V₂CrPd (Ama2) was studied in DFT-r2SCAN (remark: doubtful; another spin order may be lower), where its total magnetization per formula unit equals 0.58 μB.
Within DFT-r2SCAN, Y₃TaN₄ (Cmmm) is found to have a net magnetic moment of 0.00 μB/formula unit.
Within DFT-PBEsol, AuNi7 (Fm-3m) is found to have a total magnetic moment of 3.96 μB per formula unit.
Within r2SCAN+rVV10, Rh₃Bi₂ (C2/m) (remark: the magnetic order is undecided) is found to have a magnetic moment of 0.00 μB per formula unit.